Computed values

Q: What does r2SCAN give for Y2BiIrO8 (Cmmm)?
A: The average phonon frequency of the Y atoms is 184 1/cm, the average phonon frequency of the Bi atoms is 142 1/cm, the average phonon frequency of the Ir atoms is 202 1/cm and the average phonon frequency of the O atoms is 413 1/cm.

Task: estimate the r2SCAN result for Sr<sub>2</sub>AlRuO<sub>6</sub> (Fm-3m, cubic).
Answer: average phonon frequency of the Sr atoms 138 1/cm, average phonon frequency of the Al atoms 382 1/cm, average phonon frequency of the Ru atoms 282 1/cm and average phonon frequency of the O atoms 419 1/cm